Computed values

We ran r²SCAN on C3 Sc4 Si3 Ti2 (space group C2/c) and found that its volume of the unit cell (Z = 4) is 724.3 Å³.

When Cd1 Cs4 F12 Ni3 (space group R-3m) is calculated with PET-OMat-S+D3(BJ) (machine-learned potential), the conventional cell volume (hexagonal axes) is 1021 Å³, the number of formula units Z is 3 and the volume per atom is 17.02 Å³.